Rb₃Cu₂PuCl₉ in C2/m by r2SCAN+rVV10 => E above hull 30 meV/atom, cohesive energy 3.61 eV per atom, total density of states (TDOS) at EF 0.24 per eV per atom, γ_band 8.5 mJ/(mol K²), crystallographic density Dx 4.01 g cm⁻³, DFT+SOC formation energy -1.851 eV per atom
Ti₄CSb₂N in P3̄m1 by DFT-r2SCAN => E above hull 74 meV/atom, cohesive energy 5.49 eV per atom, total density of states (TDOS) at EF 0.49 per eV per atom, γ_band 9.20 mJ/(mol K²), crystallographic density Dx 6.51 g cm⁻³, DFT+SOC formation energy -0.962 eV per atom
Fe₂VAl in R3m by r2SCAN, harmonic => ratio of the frequencies just above and just below the lowest phonon gap in r2SCAN (1 for a gapless spectrum) 1, zero-point energy (r2SCAN) 53.7 meV/atom, r2SCAN phonon entropy Sph(298 K) 78.8 J/(mol K)
Ba₃PtIn₃Sn₂ in P6̄2m by DFT-r2SCAN => E above hull 114 meV/atom, cohesive energy 3.49 eV per atom, total density of states (TDOS) at EF 0.56 per eV per atom, γ_band 11.88 mJ/(mol K²), crystallographic density Dx 7.08 g cm⁻³, DFT+SOC formation energy -0.654 eV per atom